Simulation summary

NaLi2BP2O8 (space group No. 2) / r2SCAN / dimensionless Fröhlich coupling strength for electrons: 2.54 / e⁻ polaron binding energy: 209 meV / electron polaron mass: 0.96 mₑ / hole Fröhlich parameter αh: 7.22 / mean polar LO phonon energy: 79 meV
film of I-42d AgAlTe2(110) on F-43m AlSb(110) / r2SCAN+rVV10 / work of separation per unit interface area: 1.11 J m-2 / minimum distance across the interface: 2.64 Å / interfacial dipole: -0.06 eV
MnCoSi4 (space group No. 12), (001) facet, spin polarisation off / r2SCAN (remark: may be polar) / specific surface energy: 2.1 J m-2
RbScGeBr3Cl3 (space group P1) / r2SCAN / theoretical minimum direct energy gap: 3.211 eV
niobium mononitride (space group No. 225), single bismuth impurity atom / r2SCAN (remark: it replaces Nb) / enthalpy of dissolution per solute atom at saturation: 4.54 eV / volume change ΔV: 16.8 Å³ per solute atom
Gd4Mn3O12 (space group No. 2) / r2SCAN / highest magnetic moment on any atom: 6.84 Bohr magnetons / magnetisation μ0M: 0.00 T / FM stabilisation energy against the most favourable competing order: -7.6 meV per magnetic atom
Y3Ag2Ga (space group No. 164) / r2SCAN / K0: 72 GPa
Mg2Zn11 (space group Pm-3) / r2SCAN / single-crystal elastic constant C11: 152 GPa / single-crystal elastic constant C12: 49.0 GPa / single-crystal elastic constant C44: 43.2 GPa
ScMg2Pd5 (space group No. 139) / r2SCAN / formation energy per atom: -0.8 eV atom⁻¹
SrMg2P2O8 (space group No. 160) / r2SCAN (remark: doubtful) / hole effective mass (harmonic mean over directions): 4.337 mₑ
Pd4Cu2Au5 (space group No. 12) / r2SCAN / electric field gradient Vzz at Cu: -0.97 ×10²¹ V/m² / asymmetry parameter of the electric field gradient at Cu: 0.63 / modulus of the copper nuclear quadrupole coupling e²Qq/h: 5.15 MHz / highest ν_NQR(Cu): 2.74 MHz
Na3GeTe3 (space group No. 14) / r2SCAN+rVV10 / smallest germanium–germanium separation d_min: 2.46 Å / NN Ge–Te separation: 2.58 Å / NN Na–Te separation: 3.07 Å
NaCaMn2(HPO4)2(PO4) (space group No. 15), temp. 300 K / r2SCAN+U / κL along a in a single 100 nm grain: 2.1 W m-1 K-1 / b-axis κph within one 100 nm crystallite: 1.9 W m-1 K-1 / κL ∥ c (within one 100 nm grain): 2.1 W m-1 K-1
InGaS3 (space group No. 36), S self-interstitial (S_{i}) / r2SCAN+rVV10 with HSE06 band edges / number of unpaired electrons (q = +2): 0.00 / number of unpaired electrons (q = +1): 1 / number of unpaired electrons (q = 0): 0.00 / number of unpaired electrons (q = -2): 0.00
HfSn2O6 (space group Pnnm) / r2SCAN / mass per unit volume: 7.70 g/cc / formation energy ΔEcp relative to the most competing phases: 17 meV atom⁻¹ / cohesive energy per atom: 5.82 eV atom⁻¹
MgNi4O8 (space group R-3m), temperature: 300, mass of: Mg, mass: 139.0 / Boltzmann equation in r2SCAN+U, with Mg's mass set to 139 / mean relative phonon linewidth at room temperature (BTE, r2SCAN+U, one element's mass changed): 0.75 % / relative coherence contribution to the lattice thermal conductivity at room temperature (BTE, r2SCAN+U, mass of one element modified): 1.92 % / four-phonon scattering fraction for heat-carrying phonons at room temperature (BTE, r2SCAN+U, one element's mass changed): 4.4 % / mean free path Λ50 at which the normalised cumulative κ_lat reaches 0.5 (r²SCAN+U BTE, one element's mass modified, T = 300 K): 32.8 nm